DFT results

Cs5KSb2 (P-6m2) by GGA-PBEsol → volume of the unit cell 407.3 Å³, number of formula units Z 1
SrAgAs (P63/mmc) by MACE-MPA-0 (machine-learned potential) → unit cell volume (Z = 2) 152.9 Å³
CaScB₄ (P6/mmm, #191) by HSE → unit-cell volume (6 atoms) 66.10 Å³
NiAu4Ag (P4/mmm) by r2SCAN+rVV10 → unit cell volume 95.97 Å³, number of formula units Z 1
Hf₂ZrRh (P4/mmm, #123) by HSE → unit-cell volume 79.46 Å³, number of formula units Z 1, volume per atom 19.87 Å³
In₃AlP₂As₂ (R3m, #160) by r²SCAN → unit cell volume (hexagonal axes, 24 atoms) 615.9 Å³, volume per atom 25.66 Å³
Sn₂Si₂Ge (R3m, #160) by r2SCAN+SOC → unit cell volume (hexagonal axes) 788.3 Å³, number of formula units Z 6, volume per atom 26.28 Å³
CaHgSn (P6₃/mmc, #194) by SevenNet-0 (machine-learned potential) (remark: doubtful: it relaxed to a cell whose proportions differ from the given one's by over 8%) → volume of the conventional unit cell (6 atoms) 161.6 Å³
CsPbBrCl₂ perovskite (P4/mmm, #123) by GGA-PBE → volume of the unit cell 197.6 Å³, number of formula units Z 1, volume per atom 39.53 Å³
W₂SeTe₃ (Pmc2₁, #26) by r2SCAN+rVV10 → volume of the unit cell 294.4 Å³, number of formula units Z 2
Zr₃Ru (Immm, #71) by r²SCAN → volume of the conventional unit cell 160.8 Å³, number of formula units Z 2, volume per atom 20.10 Å³
MgAgSn (F-43m, #216) by r²SCAN → volume of the unit cell (12 atoms) 272.1 Å³, volume per atom 22.67 Å³
FePd2Cu (Fmmm) by HSE → volume of the conventional unit cell 219.8 Å³, number of atoms in the cell 16, volume per atom 13.74 Å³
Ba₁₆Zr₇MoO₃₂ (P4/mmm, #123) by r2SCAN0 → cell volume V (Z = 1) 929.0 Å³
RhAl₇ (P4/mmm, #123) by r2SCAN-L → conventional cell volume 120.1 Å³, number of atoms in the cell 8
CuCr₂PaO₈ (I-4m2, #119) by r2SCAN+U → volume of the unit cell 302.6 Å³, number of formula units Z 2